First-principles data

## C2W3 (#157)
r2SCAN results
total magnetic moment: 0.00 μB/formula unit

## As2CaZn2 (#164)
r²SCAN+rVV10 results
total magnetic moment: 0.00 μB/formula unit

## Pd2Au2ZnGa3 (P1)
r2SCAN results
total magnetic moment: 0.00 μB/formula unit

## BrS15Zn16 (#217)
r2SCAN results
total magnetic moment: 0.00 μB/formula unit

## Li5AgAs2 (P3m1)
HSE06 results
total magnetic moment: 0.00 μB/formula unit

## CoNb3S6 (#182)
r²SCAN+rVV10 results
total magnetic moment: 0.00 μB/formula unit

## Cu2LiPS4 (#62)
HSE06+D3 results
total magnetic moment: 0.00 μB/formula unit

## CuO4S (#82)
HSE06 results
remark: another spin order may be lower
total magnetic moment: 1.00 μB/formula unit

## GdHgTl (#194)
r2SCAN results
remark: another spin order may be lower
total magnetic moment: 7.69 μB/formula unit

## B2CoFe (#26)
r2SCAN results
total magnetic moment: 0.00 μB/formula unit

## CoMnNaRbSe3 (#36)
r2SCAN results
total magnetic moment: 0.00 μB/formula unit

## Ge15Ni16Sb (#6)
r2SCAN results
total magnetic moment: 0.00 μB/formula unit

## Np3AmO8 (R-3m)
r2SCAN results
total magnetic moment: 14.00 μB/formula unit

## Co3In6Ni (#8)
r2SCAN results
total magnetic moment: 0.00 μB/formula unit

## MgMnTa2Se6 (R3)
r²SCAN+rVV10 results
total magnetic moment: 0.00 μB/formula unit

## LiO2Y (#166)
r2SCAN results
total magnetic moment: 0.00 μB/formula unit